Calculated properties

Ca2Al3O5(OH)3 [Cmce] | r2SCAN shifted to the HSE06 gap | onset of direct absorption at 1 per μm 6.69 eV | theoretical onset above band gap 0.34 eV | onset of direct absorption at 10 per μm 7.58 eV | direct absorption at 589 nm 0.00 per μm | efficiency of an ideal solar cell 0.5 μm thick by direct absorption 0.0 %
Heusler ScAu2In(331) surface | DFT (r2SCAN) | work function 4.34 eV
Pt3Sn2 [Cmcm] | DFT (r2SCAN) | absorption of a small sphere in water (400 to 700 nm) 15 μm²/μm³ | absorption of a small sphere in water (700 to 1350 nm) 5.3 μm²/μm³
TbNiC2 [Amm2] | DFT (r2SCAN) | formation energy -0.45 eV per atom
cerussite (PbCO3) [Pnma] | DFT (r2SCAN) | mean Bader charge (Pb) 1.55 e | mean Bader charge (C) 2.32 e | mean Bader charge (O) -1.29 e
Fe2CuAl3 [P4/mmm] | DFT (r2SCAN) | magnetic moment 0.00 μB per atom
Tl3Cu3Ta2S8 [C2], Tl-site vacancy (VTl), site 2a at 0 0 0 | hybrid DFT (HSE06) | transition level above valence band (0/-1) 0.07 eV | transition level below conduction band (0/-1) 2.55 eV
NaBa2AcSe4 [P2/m] | r2SCAN+rVV10 | hole mass (at 2° from [101]) 0.84 m_e | hole mass (along b) 1.3 m_e | hole mass (along [10−1]) 4.2 m_e
Mn5Rh6Sb [Immm] | DFT (r2SCAN) | sizes of spin moments (with spin-orbit coupling, Mn) 3.89 μB | sizes of spin moments (with spin-orbit coupling, Rh) 0.51 μB | net spin moment (with spin-orbit coupling) 22.49 μB per formula unit
TiNiZn5 [P4/mmm], +2.4% biaxial strain in the (001) plane, other dimensions held | WC | density of states within about 0.2 eV of the Fermi level 0.474 states/eV per atom
Fe9O14 [P21/c] | r2SCAN+U | formation energy -1.62 eV per atom
Tl2MnTe2 [Ibam] | r2SCAN+rVV10 | electron density of states mass 1.2 m_e | effective density of conduction states at 300 K 3.3e+19 per cm³ | distance to the next conduction band of its spin 0.03 eV | hole mass 0.85 m_e | hole density of states mass 1.5 m_e | effective density of valence states at 300 K 4.7e+19 per cm³
ordered Sr0.5Ca0.5Ge(010) surface [Pmc21], terminated by CaGe over SrGe | DFT (r2SCAN) | surface energy 0.87 J/m²
Na4SrSi3O9 [R32] | r2SCAN with spin–orbit coupling | r2SCAN gap with the coupling 5.00 eV
CuCdVO4 [Cmcm] | r2SCAN shifted to the HSE06 gap | refractive index at 589 nm (along a) 2.26 | refractive index at 589 nm (along b) 2.41 | refractive index at 589 nm (along c) 2.93
AuGaSe2 [C2], on the lattice of AuInSe2 | Hartree-Fock | theoretical smallest direct gap 6.442 eV